| compound | symmetry | system | method | result |
|---|---|---|---|---|
| ZnSnSb1.25P0.75 | I-42d | random alloy | HSE | gaps to the conduction edge at other points (zone-boundary point k = (0.5, 0.5, 0)) 1.03 eV; gaps to the conduction edge at other points (zone-boundary point k = (0, 0, 1)) 1.20 eV |
| Cu2Cd0.25Zn0.75GeSe4 | I-42m | random alloy | HSE | gaps to the conduction edge at other points (zone-boundary point k = (0.5, 0.5, 0)) 1.10 eV |
| Ba0.75Ca0.25MoO4 | I41/a | random alloy | HSE | gaps to the conduction edge at other points (near k = (0.38, 0.36, 1)) 5.56 eV |
| CdxMg1−xCN2 (x = 0.9) | R-3m | random-alloy phase | HSE | gaps to the conduction edge at other points (near k = (0.46, 0, 0.84)) 3.86 eV |